{"compound": "KCrGeS3", "space_group": "P21/m", "method": "r²SCAN", "hole eff. mass (b direction) [mₑ]": 0.49, "hole effective mass at 19° from the normal to the ab plane [mₑ]": 1.3, "effective mass of holes at 19° to the a-axis [mₑ]": 8.0}
{"compound": "LiAlSi4O10", "space_group": "P2/c", "method": "r²SCAN", "effective mass of holes at 2° to the a-axis [mₑ]": 2.9, "hole effective mass at 2° from the normal to the ab plane [mₑ]": 12, "hole eff. mass (b direction) [mₑ]": 16}
{"compound": "AlCrS3", "space_group": "Cmc21", "method": "r2SCAN+rVV10", "a-axis hole effective mass [mₑ]": 3.3, "hole eff. mass (b direction) [mₑ]": 3.5, "c-axis hole effective mass [mₑ]": 3.8}
{"compound": "BaGa2UBr8", "space_group": "P2/m", "method": "r2SCAN+U", "hole effective mass along a direction 12° from [10−1] [mₑ]": 1.2, "hole effective mass along a direction 11° from [101] [mₑ]": 3.3, "hole eff. mass (b direction) [mₑ]": 6.8}
{"compound": "C15H20N2O2", "space_group": "C2", "method": "r2SCAN+rVV10", "effective mass of holes at 10° to the a-axis [mₑ]": 16, "hole eff. mass (b direction) [mₑ]": 22}
{"compound": "YHAt2", "space_group": "P63/mmc", "method": "r2SCAN+rVV10", "mh (∥ ab) [mₑ]": 1.0, "c-axis hole effective mass [mₑ]": 0.75}
{"compound": "barium oxide", "space_group": "P63/mmc", "method": "r²SCAN", "mh (∥ ab) [mₑ]": 3.9, "c-axis hole effective mass [mₑ]": 5.3}
{"compound": "RbK2Cu3P2", "space_group": "R-3m", "method": "r²SCAN", "mh (∥ ab) [mₑ]": 0.94, "c-axis hole effective mass [mₑ]": 2.7}
{"compound": "La4Se5S", "space_group": "Immm", "method": "r2SCAN+rVV10", "c-axis hole effective mass [mₑ]": 0.82, "hole eff. mass (b direction) [mₑ]": 0.93, "a-axis hole effective mass [mₑ]": 1.9}
{"compound": "FrBiO2", "space_group": "C2/c", "method": "r2SCAN+rVV10", "effective hole mass along a direction tilted 18° from the c axis [mₑ]": 1.5, "hole eff. mass (b direction) [mₑ]": 5.4, "hole mass 18° off the bc-plane normal [mₑ]": 12}
{"compound": "La2MgMnO6", "space_group": "C2/m", "method": "r2SCAN+U", "hole eff. mass (b direction) [mₑ]": 1.9, "effective mass of holes at 11° to the a-axis [mₑ]": 5.6, "hole effective mass at 11° from the normal to the ab plane [mₑ]": 7.4}
{"compound": "C11H13Cl2N3OPt", "space_group": "P-1", "method": "r2SCAN+rVV10", "hole effective mass at 3° from the b axis [mₑ]": 10}
{"compound": "Cs2MnInCl6", "space_group": "R-3m", "method": "r2SCAN+U+rVV10", "mh (∥ ab) [mₑ]": 0.71}
{"compound": "GaSbF6", "space_group": "C2/m", "method": "r²SCAN", "hole eff. mass (b direction) [mₑ]": 0.98, "c-axis hole effective mass [mₑ]": 1.4, "mh* (⊥ bc plane) [mₑ]": 19}
{"compound": "Cs3Mg2SnCl9", "space_group": "P-3m1", "method": "r2SCAN+rVV10", "mh (∥ ab) [mₑ]": 1.4, "c-axis hole effective mass [mₑ]": 30}
{"compound": "CuScSnSe3", "space_group": "P21/m", "method": "r²SCAN", "c-axis hole effective mass [mₑ]": 0.61, "mh* (⊥ bc plane) [mₑ]": 1.3, "hole eff. mass (b direction) [mₑ]": 2.2}
{"compound": "C32H26CuN8O10", "space_group": "P-1", "method": "r2SCAN+rVV10", "hole eff. mass (b direction) [mₑ]": 29}
{"compound": "CsLuFeS3", "space_group": "Cmcm", "method": "r2SCAN+rVV10", "a-axis hole effective mass [mₑ]": 0.64, "c-axis hole effective mass [mₑ]": 0.74}
{"compound": "Sr2VN3", "space_group": "Cmcm", "method": "r²SCAN", "hole eff. mass (b direction) [mₑ]": 1.6, "c-axis hole effective mass [mₑ]": 1.9, "a-axis hole effective mass [mₑ]": 6.7}
{"compound": "Zr3Ni4Bi2Sb2", "space_group": "I-42m", "method": "r²SCAN", "mh (∥ ab) [mₑ]": 0.41}
{"compound": "InTiVBr6", "space_group": "C2", "method": "r2SCAN+U+rVV10", "hole effective mass at 12° from the normal to the ab plane [mₑ]": 1.5, "hole eff. mass (b direction) [mₑ]": 2.4, "effective mass of holes at 12° to the a-axis [mₑ]": 5.5}
{"compound": "Ag2PdO2", "space_group": "C2/m", "method": "r²SCAN", "hole eff. mass (b direction) [mₑ]": 0.73, "effective hole mass along a direction tilted 7° from the c axis [mₑ]": 3.2, "hole mass 7° off the bc-plane normal [mₑ]": 4.3}
{"compound": "Bi2CoFeO6", "space_group": "P4mm", "method": "r2SCAN+U", "mh (∥ ab) [mₑ]": 1.0}
{"compound": "calcium molybdate", "space_group": "I41/amd", "method": "r²SCAN", "mh (∥ ab) [mₑ]": 5.6, "c-axis hole effective mass [mₑ]": 6.9}
{"compound": "GdYCu2O4", "space_group": "P-3m1", "method": "r²SCAN", "mh (∥ ab) [mₑ]": 3.2, "c-axis hole effective mass [mₑ]": 12}
{"compound": "AgScF4", "space_group": "P21/c", "method": "r²SCAN", "hole effective mass at 11° from the normal to the ab plane [mₑ]": 3.6, "hole eff. mass (b direction) [mₑ]": 3.8, "effective mass of holes at 11° to the a-axis [mₑ]": 7.0}
{"compound": "C14H14Cl4O", "space_group": "P-1", "method": "r2SCAN+rVV10", "effective hole mass along a direction tilted 4° from the c axis [mₑ]": 5.1, "hole mass 3° off the bc-plane normal [mₑ]": 27}